Computed values

- CaLaMg2Ge2 (calcium lanthanum magnesium germanide) in P-3m1, No. 164: r²SCAN states at the Fermi level per eV per atom of its element (Ca 3d) 0.34, states at the Fermi level per eV per atom of its element (La 5d) 1.06, states at the Fermi level per eV per atom of its element (La 4f) 0.078, states at the Fermi level per eV per atom of its element (Ge 4s) 0.007, states at the Fermi level per eV per atom of its element (Ge 4p) 0.11
- In4SbAs3 in P-43m, No. 215: r2SCAN+rVV10 states at the Fermi level per eV per atom of its element (In 5s) 0.00, states at the Fermi level per eV per atom of its element (In 5p) 0.00, states at the Fermi level per eV per atom of its element (Sb 5s) 0.00, states at the Fermi level per eV per atom of its element (Sb 5p) 0.004, states at the Fermi level per eV per atom of its element (As 4s) 0.00, states at the Fermi level per eV per atom of its element (As 4p) 0.003
- SmNiP (samarium nickel phosphide) in P63/mmc, No. 194: r²SCAN states at the Fermi level per eV per atom of its element (Sm 5d) 0.87, states at the Fermi level per eV per atom of its element (Ni 3d) 0.38, states at the Fermi level per eV per atom of its element (P 3p) 0.19
- Hf10RuSb5 (hafnium ruthenium antimonide) in I422, No. 97: r²SCAN states at the Fermi level per eV per atom of its element (Hf 5d) 0.61, states at the Fermi level per eV per atom of its element (Ru 4d) 0.69, states at the Fermi level per eV per atom of its element (Sb 5s) 0.009, states at the Fermi level per eV per atom of its element (Sb 5p) 0.056
- Nb-W-Mo compound Nb2W3Mo4 in P-3m1, No. 164: r²SCAN states at the Fermi level per eV per atom of its element (Nb 4d) 0.35, states at the Fermi level per eV per atom of its element (W 5d) 0.34, states at the Fermi level per eV per atom of its element (Mo 4d) 0.37
- Sc-Mg-Hf compound Sc2MgHf2 in R-3m, No. 166: r²SCAN states at the Fermi level per eV per atom of its element (Sc 3d) 0.90, states at the Fermi level per eV per atom of its element (Hf 5d) 0.88
- Y2CoNi3Si4 (yttrium cobalt nickel silicide) in P-4m2, No. 115: r²SCAN states at the Fermi level per eV per atom of its element (Y 4d) 0.57, states at the Fermi level per eV per atom of its element (Co 3d) 0.68, states at the Fermi level per eV per atom of its element (Ni 3d) 0.35, states at the Fermi level per eV per atom of its element (Si 3p) 0.27
- Ir2B3 (iridium boride) in C2/m, No. 12: r²SCAN states at the Fermi level per eV per atom of its element (Ir 5d) 0.44, states at the Fermi level per eV per atom of its element (B 2p) 0.16
- Dy-Cd-Ga compound DyCdGa in P-62m, No. 189: r²SCAN states at the Fermi level per eV per atom of its element (Dy 5d) 0.25, states at the Fermi level per eV per atom of its element (Cd 4d) 0.003, states at the Fermi level per eV per atom of its element (Ga 4s) 0.002, states at the Fermi level per eV per atom of its element (Ga 4p) 0.076
- Hf2RhSi2 (hafnium rhodium silicide) in P4/mbm, No. 127: r²SCAN states at the Fermi level per eV per atom of its element (Hf 5d) 0.63, states at the Fermi level per eV per atom of its element (Rh 4d) 0.55, states at the Fermi level per eV per atom of its element (Si 3p) 0.11
- Ta2V4Ge3C3 in C2/c, No. 15: r²SCAN states at the Fermi level per eV per atom of its element (Ta 5d) 0.43, states at the Fermi level per eV per atom of its element (V 3d) 1.00, states at the Fermi level per eV per atom of its element (Ge 4s) 0.034, states at the Fermi level per eV per atom of its element (Ge 4p) 0.21, states at the Fermi level per eV per atom of its element (C 2p) 0.075
- Y3Ag4Sn4 in Immm: r²SCAN states at the Fermi level per eV per atom of its element (Y 4d) 0.40, states at the Fermi level per eV per atom of its element (Ag 4d) 0.040, states at the Fermi level per eV per atom of its element (Sn 5s) 0.013, states at the Fermi level per eV per atom of its element (Sn 5p) 0.18
- Li-Rh-Al compound Li3Rh2Al4 in P-3m1, No. 164: r²SCAN states at the Fermi level per eV per atom of its element (Rh 4d) 0.47, states at the Fermi level per eV per atom of its element (Al 3p) 0.46
- Ag4GaTe5 in I4/m: r2SCAN+rVV10 states at the Fermi level per eV per atom of its element (Ag 4d) 0.16, states at the Fermi level per eV per atom of its element (Ga 4s) 0.13, states at the Fermi level per eV per atom of its element (Ga 4p) 0.10, states at the Fermi level per eV per atom of its element (Te 5s) 0.016, states at the Fermi level per eV per atom of its element (Te 5p) 0.71
- Sr-Ir-Sn compound Sr2IrSn8 in P4/mmm, No. 123: r²SCAN states at the Fermi level per eV per atom of its element (Sr 4d) 0.17, states at the Fermi level per eV per atom of its element (Ir 5d) 0.21, states at the Fermi level per eV per atom of its element (Sn 5s) 0.043, states at the Fermi level per eV per atom of its element (Sn 5p) 0.20
- LaB2C in Pbam, No. 55: r²SCAN states at the Fermi level per eV per atom of its element (La 5d) 0.40, states at the Fermi level per eV per atom of its element (La 4f) 0.071, states at the Fermi level per eV per atom of its element (B 2p) 0.099, states at the Fermi level per eV per atom of its element (C 2p) 0.083
- Y-Cu-Zn compound YCu4Zn8 in I4/mmm, No. 139: r²SCAN states at the Fermi level per eV per atom of its element (Y 4d) 1.42, states at the Fermi level per eV per atom of its element (Cu 3d) 0.13, states at the Fermi level per eV per atom of its element (Zn 3d) 0.009
- Au-Al-Sn compound Au6AlSn in C2/m, No. 12: r²SCAN states at the Fermi level per eV per atom of its element (Au 5d) 0.067, states at the Fermi level per eV per atom of its element (Al 3p) 0.25, states at the Fermi level per eV per atom of its element (Sn 5s) 0.072, states at the Fermi level per eV per atom of its element (Sn 5p) 0.39
- NiSiTe in Pca21: r²SCAN states at the Fermi level per eV per atom of its element (Ni 3d) 0.086, states at the Fermi level per eV per atom of its element (Si 3p) 0.077, states at the Fermi level per eV per atom of its element (Te 5s) 0.005, states at the Fermi level per eV per atom of its element (Te 5p) 0.15
- NiPdSe3 (nickel palladium selenide) in P21/m, No. 11: r²SCAN states at the Fermi level per eV per atom of its element (Ni 3d) 0.64, states at the Fermi level per eV per atom of its element (Pd 4d) 0.23, states at the Fermi level per eV per atom of its element (Se 4p) 0.36
- Ti-Ag-Sn compound Ti2AgSn in P4/mmm, No. 123: r²SCAN states at the Fermi level per eV per atom of its element (Ti 3d) 0.47, states at the Fermi level per eV per atom of its element (Ag 4d) 0.043, states at the Fermi level per eV per atom of its element (Sn 5s) 0.002, states at the Fermi level per eV per atom of its element (Sn 5p) 0.068
- CsRb2ZnF6 in P21/c: r²SCAN states at the Fermi level per eV per atom of its element (Zn 3d) 1.61, states at the Fermi level per eV per atom of its element (F 2p) 0.81
- Zr-Pd-Cu compound Zr2PdCu in Amm2, No. 38: r²SCAN states at the Fermi level per eV per atom of its element (Zr 4d) 1.04, states at the Fermi level per eV per atom of its element (Pd 4d) 0.17, states at the Fermi level per eV per atom of its element (Cu 3d) 0.13
- PdPtB (palladium platinum boride) in P2/m, No. 10: r²SCAN states at the Fermi level per eV per atom of its element (Pd 4d) 0.16, states at the Fermi level per eV per atom of its element (Pt 5d) 0.19, states at the Fermi level per eV per atom of its element (B 2p) 0.19